Task: estimate the r²SCAN+rVV10 result for C<sub>12</sub>H<sub>13</sub>ClO (space group No. 9).
Answer: computed band gap 3.06 eV

Q: What does DFT-HSE06 give for the cadmium zinc sulfide Cd<sub>3</sub>ZnS<sub>4</sub> (space group No. 166) (at a pressure of 12 GPa)?
A: The computed band gap is 1.08 eV.

Measurements on BaS (rock salt, Fm-3m) find a band gap of 3.78 eV (indirect).
Q: What does r²SCAN+rVV10 give for barium sulfide (BaS) (space group No. 194)?
A: The computed band gap is 2.21 eV.

Task: estimate the DFT-HSE06 result for the cesium rubidium arsenide Cs<sub>2</sub>RbAs<sub>2</sub> (space group No. 15).
Answer: computed band gap 0.48 eV

Q: What does DFT-HSE06 give for Ga3Al5N7P (space group P3m1) (+1.5% shear strain between [1-100] and [0001])?
A: The computed band gap is 0.00 eV.

Task: estimate the DFT-r2SCAN result for Mg2IrAl3 (space group P63/mmc).
Answer: computed band gap 0.00 eV

Q: What does r²SCAN+rVV10 give for C<sub>3</sub>H<sub>6</sub>N<sub>8</sub>Na<sub>2</sub>O<sub>4</sub> (space group No. 2)?
A: The computed band gap is 3.30 eV.

Q: What does HSE06+D3 give for GaCdHgKPo<sub>4</sub> (space group No. 82)?
A: The computed band gap is 0.00 eV.

Q: What does r²SCAN+rVV10 give for Mn<sub>2</sub>Pd<sub>6</sub>Cu intermetallic (space group No. 136)?
A: The computed band gap is 0.00 eV.

Q: What does DFT-r2SCAN give for Ge<sub>2</sub>BiGaTe<sub>5</sub> (space group No. 8) (at the lattice parameters of Ge<sub>2</sub>BiSbTe<sub>5</sub>)?
A: The computed band gap is 0.45 eV.

Q: What does DFT (LDA) give for YSc<sub>2</sub>Pd<sub>3</sub> intermetallic (space group No. 123) (at a pressure of 5 GPa)?
A: The computed band gap is 0.00 eV.

Task: estimate the OFR2 result for InAl3NSb3 (space group R3m).
Answer: computed band gap 0.00 eV